First-principles data

WReSSe3 in P3m1
functional: PBE+D3(BJ)
volume of the conventional unit cell: 114.7 Å³
number of atoms in the cell: 6
volume per atom: 19.12 Å³

scandium niobium boride (ScNbB4) in P6/mmm
functional: DFT-r2SCAN
unit cell volume: 57.12 Å³
number of formula units Z: 1

intermetallic CaYSn6 in P4/mmm
functional: DFT-r2SCAN
cell volume V: 209.7 Å³
number of formula units Z: 1

ruthenium niobium oxide (RuNbO4) in Cmmm
functional: DFT (LDA)
unit-cell volume: 129.7 Å³
number of formula units Z: 2

Al8C3Si2Ge in Cm
functional: PET-MAD-S 1.6 (machine-learned potential)
volume of the unit cell: 444.4 Å³
number of atoms in the cell: 28

La4N3F in Pm-3m
functional: DFT-r2SCAN
unit-cell volume (8 atoms): 145.9 Å³
volume per atom: 18.24 Å³

intermetallic Ba2Rh3Bi in R-3m
functional: DFT-r2SCAN
conventional cell volume (hexagonal axes, 18 atoms): 410.2 Å³

Sc8SiTe4Se3 in R-3m
functional: DFT-r2SCAN
unit cell volume (hexagonal axes): 1099 Å³
number of formula units Z: 3

CsSn(CO3)F in Cm
functional: DFT-r2SCAN
cell volume (Z = 2): 273.0 Å³

CsCl-type cesium auride
functional: DFT-r2SCAN
cell volume (2 atoms): 78.14 Å³

zirconium titanium cobalt silicide (Zr3TiCo4Si4) in I4mm
functional: SevenNet-0 (machine-learned potential)
volume of the unit cell: 351.7 Å³
number of formula units Z: 2

Ni2SeTe in P4mm
functional: PBE+D3(BJ)
unit cell volume: 72.20 Å³
number of atoms in the cell: 4

Mg3Rh2AuIn3 in P-62m
functional: DFT-r2SCAN
conventional cell volume: 162.5 Å³
number of formula units Z: 1

zircon-type yttrium arsenate in I4_1/amd
functional: DFT-PBE
unit cell volume (24 atoms): 323.0 Å³

barium vanadium zinc fluoride (BaVZnF6) in P312
functional: DFT (LDA)
volume of the unit cell (Z = 1): 134.6 Å³

C16H15N3O2S in P-1
functional: r²SCAN+rVV10
unit cell volume: 717.8 Å³
number of atoms in the cell: 74